Q: What does r2SCAN give for the potassium thallium ruthenium fluoride KTlRuF₆ (No. 119)?
A: The electron density of states mass is 45 m_e, the effective density of conduction states at 300 K is 7.6e+21 per cm³, the distance to the next conduction band of its spin is 0.00 eV, the hole mass is 22 m_e, the hole density of states mass is 14 m_e and the effective density of valence states at 300 K is 1.3e+21 per cm³.